Calculated properties

Compound	Space group	System	Method	Linear thermal expansion coefficient at 300 K from molecular dynamics with a universal interatomic potential [ppm/°C]
LaThN2	I41/amd	temperature: 2400	PET-MAD, by classical dynamics at 300 K	10.2